Calculated properties

| Compound | Space group | Functional | Result |
|---|---|---|---|
| MnCo4 | I4/m | r2SCAN + SOC | spin-only saturation magnetization μ₀M_s 2.18 T |
| GdPt2 | Fd-3m | r2SCAN | imaginary dielectric function ε2 (interband only) at 0.5 eV 46; imaginary dielectric function ε2 (interband only) at 0.75 eV 62; imaginary dielectric function ε2 (interband only) at 1 eV 34; imaginary dielectric function ε2 (interband only) at 1.25 eV 26; imaginary dielectric function ε2 (interband only) at 1.5 eV 24; imaginary dielectric function ε2 (interband only) at 2 eV 32 |